We ran DFT (r2SCAN) on Nb4AlSiN2 in P-6m2 and found that its ΔEf is -0.8 eV atom⁻¹.
We ran r2SCAN+U on Pu2ClF4 in No. 166 and found that its 2p orbital population per F atom (occupied states) is 5.5 and its barycentre of the filled part of the F 2p band referenced to the Fermi energy is -7.75 eV.
We ran r2SCAN+rVV10 with HSE06 band edges on ZrW2 (110) (Fd-3m)/ZnS (110) (F-43m) (remark: this method failed a lab check: a barrier's change between two metals on one substrate) and found that its ΦBn is 0.837 eV and its ΦBp is 2.57 eV.
When the (310) facet of MgGa5O8 in No. 216 (terminated by Ga2O4 over 2 O) is calculated with DFT (r2SCAN), the work function is 3.6 eV.
We ran DFT (r2SCAN) on α-Ti in P63/mmc and found that its mean onsite force constant of the titanium atoms is 112 N/m.
We ran DFT (r2SCAN) on PdCuAl2 in P4/mmm and found that its C11 is 263 GPa, its C12 is 62.1 GPa, its C13 is 141 GPa, its C33 is 183 GPa, its C44 is 108 GPa and its C66 is 27.6 GPa.
We ran hybrid DFT (HSE06) on antisite N on the Al sublattice (N_Al) in In2AlN3 in No. 36 (remark: further charges may be stable) and found that its (2+/+) thermodynamic transition level above the valence band edge is 0.90 eV and its (2+/+) thermodynamic transition level below the conduction band edge is 1.16 eV.
When Y2GeI2 in R-3m is calculated with r2SCAN+rVV10, the conduction-band effective mass is 0.39 m_e.
We ran DFT (r2SCAN) on a substitutional Sn impurity at the As site (Sn_As) (site 1 of 2) in InGa5P3As3 in No. 25 (1 out of 6) and found that its lattice parameter a is 3.963 Å, its unit-cell edge length b is 12.07 Å, its c-axis length is 5.725 Å, its average distance from the impurity site to the 4 nearest atoms is 2.591 Å and its atomic volume change ΔΩ/Ω0 is 2.179 %.
We ran DFT (r2SCAN) on Ti6VIn in No. 166 and found that its electric field gradient Vzz at V is 1.18 ×10²¹ V/m², its quadrupole asymmetry parameter for vanadium is 0.00, its absolute value of the nuclear quadrupole coupling constant of vanadium is 1.49 MHz, its highest ν_NQR(V) is 0.319 MHz, its electric field gradient Vzz at In is 0.44 ×10²¹ V/m² and its quadrupole asymmetry parameter for indium is 0.00.
When the (011) surface of TiFe6Al6 in Immm (ending in 2 Fe over 2 Al) is calculated with DFT (r2SCAN), the work function is 4.0 eV.
We ran DFT (r2SCAN) on Ti3Mn3SiAs2 in No. 189 and found that its d(log moment)/d(log volume) is 1.40 and its bulk modulus B is 124 GPa.
When VPt4 in No. 87 is calculated with DFT (PBEsol), the frequency of the lowest Γ-point optical mode (negative values denote imaginary frequencies) is 104.9 cm⁻¹.
When NiPd5GeSi2 in No. 38 is calculated with SOGGA11, the DOS within ~0.2 eV of EF is 0.242 states/eV per atom.
When Zr4HfRu in No. 123 is calculated with DFT (r2SCAN), the ΔEf is -0.2 eV atom⁻¹.
When KIrO4 in No. 88 is calculated with DFT (r2SCAN), the net spin moment is 0.0 μ_B/atom.
When Hf2CoPd3Ge3 in Amm2 (on the lattice of Ti2CoPd3Ge3) is calculated with DFT (r2SCAN), the net spin moment is 0.2 μ_B/atom.
When Ga2Al5P7 in No. 160 is calculated with DFT (PBEsol), the V/N is 20 Å³ per atom.
We ran HSE06 + SOC on holes in the valence band of CaTiN2 in No. 59 and found that its thermoelectric power at 300 K and a carrier density of 1e+18 cm⁻³ is 436 uV/K, its thermoelectric power at 300 K and a carrier density of 1e+19 cm⁻³ is 245 uV/K, its thermoelectric power at 300 K and a carrier density of 1e+20 cm⁻³ is 107 uV/K and its thermoelectric power at 300 K and a carrier density of 1e+21 cm⁻³ is 41 uV/K.
We ran DFT (PBEsol) on In2Ga2P3Sb in No. 35 and found that its frequency of the lowest Γ-point optical mode (negative values denote imaginary frequencies) is 55.32 cm⁻¹, its lattice thermal conductivity at 300 K, averaged over x, y and z is 18.11 W m-1 K-1 and its κl,avg (300 K, no isotope scattering) is 18.37 W m-1 K-1.
We ran r2SCAN+rVV10 with HSE06 band edges on the TeO3 (01-12) (R-3c)/HfO2 (001) (P4_2/nmc) heterointerface and found that its band offset VBM(TeO3) − VBM(HfO2) is -0.77 eV and its band offset CBM(TeO3) − CBM(HfO2) is -3.93 eV.
We ran DFT (r2SCAN) on HgCrTeO6 in C2/c and found that its 5d orbital population per Hg atom (occupied states) is 9.8, its centre of gravity of the occupied Hg 5d states with respect to the top of the valence band is -5.40 eV, its 3d orbital population per Cr atom (occupied states) is 3.9, its centre of gravity of the occupied Cr 3d states with respect to the top of the valence band is -2.93 eV, its 5s orbital population per Te atom (occupied states) is 0.7 and its centre of gravity of the occupied Te 5s states with respect to the top of the valence band is -10.13 eV.
When the (11-20) surface of LiBC in P63/mmc (8.2 Å film) is calculated with revTPSS, the E_vac − E_CBM is 3.2 eV.
When RuIn3 in P42/mnm is calculated with rev-vdW-DF2, the calculated band gap is 0.2 eV.
We ran PBE0 on a N–Ti defect pair (N_i–Ti_Hf) in monoclinic hafnium oxide in No. 14 (remark: Ti_Hf–N_i(+5) may not be converged; Ti_Hf–N_i can rearrange into a lower defect) and found that its (5+/3+) thermodynamic transition level above the valence band edge is 0.69 eV.
We ran DFT (r2SCAN) on MgY2Zn4 in No. 12 and found that its mean Zn–neighbor distance (5 nearest neighbors) is 2.685 Å.
When MgZnSnSe4 in No. 82 is calculated with r2SCAN + SOC, the intrinsic a-axis conductivity normalised by the relaxation time τ at 900 K is 0.00023 ×10¹⁸ per Ω m s and the intrinsic c-axis conductivity per unit relaxation time (σc/τ) at T = 900 K is 0.00018 ×10¹⁸ per Ω m s.
When geikielite (magnesium titanate) in No. 148 is calculated with DFT (r2SCAN), the constant-volume temperature coefficient of the bandgap at 300 K is -0.65 meV/K, the zero-point vibrational correction to the bandgap without lattice expansion is -794 meV and the fixed-lattice el-ph ΔEg(300 K) including ZPR is -885 meV.
We ran DFT (r2SCAN) on Pd6PtGe2 in No. 166 and found that its g(EF) is 0.41 per eV per atom.
When Rb2NaAsBr6 in No. 14 is calculated with r2SCAN+rVV10, the centre of gravity of the occupied Br 4p states with respect to the top of the valence band is -1.38 eV.
We ran HSE06 + SOC on conduction electrons in tetragonal CsAuCl3 perovskite and found that its thermoelectric power at 900 K and a carrier density of 1e+18 cm⁻³ is -449 uV/K, its thermoelectric power at 900 K and a carrier density of 1e+19 cm⁻³ is -429 uV/K, its thermoelectric power at 900 K and a carrier density of 1e+20 cm⁻³ is -235 uV/K and its thermoelectric power at 900 K and a carrier density of 1e+21 cm⁻³ is -62 uV/K.
When Ca7Mn8Si17O48 in No. 1 is calculated with r2SCAN+U, the shear elastic modulus is 47 GPa and the Young's modulus (Y) is 120 GPa.